Computed values

When La₃Zn₂In in Cmmm, orthorhombic is calculated with r²SCAN, the energy above hull is 35 meV/atom, the cohesive energy is 3.27 eV/atom, the states at Fermi level is 1.16 per eV per atom, the unenhanced Sommerfeld coefficient is 16.38 mJ/(mol K²) and the density is 6.51 g/cm³.

We ran PBEsol+DMFT on Hf2V3Ni in R-3m and found that its electronic heat capacity coefficient γ is 17.808 mJ/(mol K²).

When HfVSe₃Te in Pm, monoclinic (at the lattice parameters of HfTaSe₃Te) is calculated with PBEsol+DMFT, the electronic heat capacity coefficient γ is 40.944 mJ/(mol K²).

When FeIr₂Zn in P4/mmm, tetragonal (under biaxial strain of +3% in the (001) plane) is calculated with PBEsol+DMFT, the electronic heat capacity coefficient γ is 41.16 mJ/(mol K²).

We ran r²SCAN on Y₂Rh₄Pt₂B in I4/mmm, tetragonal and found that its energy above hull is 0.0 meV/atom, its cohesive energy is 6.18 eV/atom, its states at Fermi level is 0.84 per eV per atom, its unenhanced Sommerfeld coefficient is 17.91 mJ/(mol K²), its density is 11.83 g/cm³ and its formation energy with spin-orbit coupling is -0.883 eV/atom.

When FePt₅Bi in P4/mmm, tetragonal is calculated with r²SCAN, the energy above hull is 63 meV/atom, the cohesive energy is 5.25 eV/atom, the states at Fermi level is 0.48 per eV per atom, the unenhanced Sommerfeld coefficient is 7.84 mJ/(mol K²), the density is 16.91 g/cm³ and the formation energy with spin-orbit coupling is -0.140 eV/atom.

When Cs₂SnF₆ in P3̄m1, trigonal is calculated with r²SCAN, the vibrational entropy (50 K) is 54.0 J/(mol K), the vibrational entropy (100 K) is 126.0 J/(mol K), the vibrational entropy (200 K) is 232.2 J/(mol K), the vibrational entropy (298 K) is 307.8 J/(mol K), the vibrational entropy (600 K) is 453.6 J/(mol K) and the vibrational entropy (1000 K) is 565.2 J/(mol K).

When CrRh₂Ni₉ in P4/mmm, tetragonal is calculated with PBEsol+DMFT, the electronic heat capacity coefficient γ is 112.79 mJ/(mol K²).

We ran harmonic phonons in HSE06 (as a correction to r2SCAN's) on SrGeO3 in Pm-3m (element: Sr) and found that its ratio of the lowest phonon gap's upper edge to its lower (1 if there is no gap) by HSE06 is 1.17, its zero-point energy by HSE06 is 62.1 meV per atom, its vibrational entropy at 298 K by HSE06 is 100.0 J/(mol K), its harmonic heat capacity at 298 K by HSE06 is 98.5 J/(mol K), its mean frequency of Sr's vibrations by HSE06 is 152 cm⁻¹ and its mean force constant of Sr by HSE06 is 135 N/m.

We ran r2SCAN+rVV10 on SrAu2(NH3)2 in C2/m and found that its energy above hull is 85 meV/atom, its cohesive energy is 3.40 eV/atom, its states at Fermi level is 0.008 per eV per atom, its unenhanced Sommerfeld coefficient is 0.21 mJ/(mol K²), its density is 5.95 g/cm³ and its formation energy with spin-orbit coupling is -0.372 eV/atom.

We ran r²SCAN on Ca₂Au₃Al₂ in Cmcm, orthorhombic and found that its energy above hull is 0.0 meV/atom, its cohesive energy is 3.84 eV/atom, its states at Fermi level is 0.36 per eV per atom, its unenhanced Sommerfeld coefficient is 5.95 mJ/(mol K²), its density is 8.06 g/cm³ and its formation energy with spin-orbit coupling is -0.775 eV/atom.

We ran r²SCAN on La₂In₅Ga in Amm2, orthorhombic and found that its energy above hull is 28 meV/atom, its cohesive energy is 3.42 eV/atom, its states at Fermi level is 0.34 per eV per atom, its unenhanced Sommerfeld coefficient is 6.40 mJ/(mol K²) and its density is 7.28 g/cm³.

We ran r²SCAN on Zr₂FePdSb₂ in I4̄2d, tetragonal and found that its vibrational entropy (50 K) is 14.4 J/(mol K), its vibrational entropy (100 K) is 58.8 J/(mol K), its vibrational entropy (200 K) is 138.6 J/(mol K), its vibrational entropy (298 K) is 192.6 J/(mol K), its vibrational entropy (600 K) is 294.0 J/(mol K) and its vibrational entropy (1000 K) is 369.6 J/(mol K).

When Nb₂WTiO₈ in Cmmm, orthorhombic is calculated with PBEsol+DMFT, the electronic heat capacity coefficient γ is 17.32 mJ/(mol K²).

When the (010) facet of Ti₂WCo₃Ge₃ in Amm2, orthorhombic (5.2 Å thick layer) is calculated with PBEsol+DMFT, the electronic heat capacity coefficient γ is 47.763 mJ/(mol K²).

When CsNbNiSe₃ in P2₁/m, monoclinic is calculated with r2SCAN+rVV10, the energy above hull is 10 meV/atom, the cohesive energy is 4.44 eV/atom, the states at Fermi level is 0.08 per eV per atom, the unenhanced Sommerfeld coefficient is 1.14 mJ/(mol K²) and the density is 5.79 g/cm³.